Calculations on YSc3Pd8Cu4 in #71 with BEEF-vdW (remark: doubtful: it includes the strain energy of another functional's geometry) yield an energy of mixing from ScPd2Cu and YPd2Cu in the I4/mmm structure of 4.474 meV/atom.